When InGaAlSb3 (P63mc) is calculated with r2SCAN meta-GGA, the cell volume V (12 atoms) is 373.5 Å³.

We ran r2SCAN meta-GGA on Hf4CN3 (R-3m) and found that its unit cell volume (hexagonal axes) is 283.9 Å³ and its number of formula units Z is 3.

When BeAlAsTe (R3m) is calculated with r2SCAN meta-GGA, the volume of the conventional unit cell (hexagonal axes) is 547.7 Å³ and the number of atoms in the cell is 24.

We ran PET-OMat-S (machine-learned potential) on CrB3 (R-3m) and found that its volume of the conventional unit cell (hexagonal axes) is 179.7 Å³ and its number of formula units Z is 6.